First-principles data

Q: What does HSE06 hybrid DFT give for Pb₂CuBa in Cmcm?
A: The E_form is -0.38 eV atom⁻¹.

Task: estimate the PET-OMat-S (machine-learned potential) result for ZnSb₂ in I4₁22.
Answer: E_form 0.04 eV atom⁻¹

Task: estimate the vdW-DF-cx result for Mo₂TiN₂ in R-3m.
Answer: E_form -0.96 eV atom⁻¹

Task: estimate the r2SCAN meta-GGA result for Ti6GaSn in Pm-3.
Answer: E_form -0.32 eV atom⁻¹

Q: What does r2SCAN meta-GGA give for AuSn2P3 in Cc?
A: The E_form is -0.04 eV atom⁻¹.

Q: What does r2SCAN+rVV10 give for Sn₂Cs₂Sb₂Te in C2/m?
A: The E_form is -0.48 eV atom⁻¹.

Task: estimate the r2SCAN meta-GGA result for PtPd₅CrTe₂ in I4mm.
Answer: E_form -0.22 eV atom⁻¹

Task: estimate the DFT (PBEsol) result for Y₄GeS₃ in R-3m.
Answer: E_form -1.85 eV atom⁻¹

Q: What does r2SCAN+rVV10 give for SbNSe in P21/c?
A: The E_form is -0.08 eV atom⁻¹.

Task: estimate the r2SCAN+D3(BJ) result for Cu₃Mg₃P₄ in P-43m (remark: doubtful: it includes the strain energy of another functional's geometry).
Answer: E_form -0.25 eV atom⁻¹

Task: estimate the r2SCAN meta-GGA result for Nb₂SnBaO₈ in C2/m.
Answer: E_form -2.68 eV atom⁻¹

Q: What does RPA@r2SCAN give for Li₂SiF₆ in P-31m?
A: The E_form is -3.31 eV atom⁻¹.
In experiments on Li2SiF6 (P321), the formation enthalpy is -2880 kJ/mol, or -3.317 eV/atom (298.15 K).